Calculated properties

Ra-Mg-Pb compound RaMg3Pb2 (C2/m, #12)
functional: DFT-r2SCAN
volume-specific absorption cross-section σ_abs/V of a small sphere in H₂O (400–700 nm): 12 μm²/μm³
volume-specific absorption cross-section σ_abs/V of a small sphere in H₂O (700–1350 nm): 3.7 μm²/μm³

scandium zirconium zinc carbide Sc2ZrZnC (P4/mmm, #123)
functional: DFT-r2SCAN
volume-specific absorption cross-section σ_abs/V of a small sphere in H₂O (400–700 nm): 13 μm²/μm³
volume-specific absorption cross-section σ_abs/V of a small sphere in H₂O (700–1350 nm): 5.1 μm²/μm³

Y6Sb3AsS2 (C2/m, #12)
functional: r2SCAN+rVV10
volume-specific absorption cross-section σ_abs/V of a small sphere in H₂O (400–700 nm): 12 μm²/μm³
volume-specific absorption cross-section σ_abs/V of a small sphere in H₂O (700–1350 nm): 12 μm²/μm³

tin telluride Sn5Te7 (P-3m1, #164)
functional: r2SCAN+rVV10
volume-specific absorption cross-section σ_abs/V of a small sphere in H₂O (400–700 nm): 9.6 μm²/μm³
volume-specific absorption cross-section σ_abs/V of a small sphere in H₂O (700–1350 nm): 7.0 μm²/μm³